Calculated properties

crystal	symmetry	observed	functional	result
chalcopyrite AgGaS₂	-	band gap 2.7 eV	HSE06	calculated energy band gap 2.2 eV
Ag₂TaNbS₄	P-6m2, hexagonal	-	r2SCAN	crystal density 6.75 g cm⁻³; crystal binding energy relative to isolated atoms 4.91 eV atom⁻¹; total DOS at the Fermi energy 0.11 per eV per atom
MgCuSb	F-43m, cubic	-	r²SCAN+rVV10	static dielectric constant 20
LiCa2AgP2	Pnma	-	HSE06	calculated E_g^dir 1.36 eV